r2SCAN run on Cu4Zr3Ge2 (P-62m, no. 189) finished: cell volume (9 atoms) = 142.3 Å³
LDA run on TiHfSe2Te2 (P2/m, no. 10) finished: cell volume = 146.0 Å³, number of formula units Z = 1, volume per atom = 24.33 Å³